Computed values

[SevenNet-0 (machine-learned potential)] Fe2Mn4Si3Ge3 (Imm2): volume of the unit cell (24 atoms) = 343.8 Å³
[vdW-DF-C09] SrHfIrAl (F-43m): unit cell volume (Z = 4) = 300.2 Å³
[GGA-PBE] zirconium silicon sulfide (ZrSiS) (P4/nmm): cell volume V = 102.7 Å³, number of formula units Z = 2
[SevenNet-l3i5 (machine-learned potential)] Al2PdCo2IrMn2 (P-4m2): unit-cell volume (Z = 1) = 104.4 Å³
[r2SCAN+rVV10] VK2SbS5 (Pnma): cell volume V = 978.5 Å³, number of formula units Z = 4
[PET-OMat-S (machine-learned potential)] TiSi3O8 (Immm): volume of the conventional unit cell = 209.1 Å³, number of atoms in the cell = 24, volume per atom = 8.714 Å³
[r2SCAN+SOC] HfIn2Ga (I-4m2): volume of the unit cell (Z = 2) = 163.0 Å³
[r²SCAN] Ti3Ba2Se8 (C2/m): cell volume V = 741.7 Å³, number of atoms in the cell = 26